Calculated properties

* Si0.46875Ge0.40625Sn0.125/Ge on Ge(001): HSE06+SOC theoretical band gap of Ge 0.716 eV